DFT results

* rhombohedral SbI3 in R-3: r²SCAN+rVV10 bulk over shear modulus 1.69, longitudinal sound speed 2.15 km/s, transverse sound speed 1.23 km/s, mean sound speed 1.37 km/s, Debye temperature 118 K, minimum lattice thermal conductivity 0.22 W/(m K)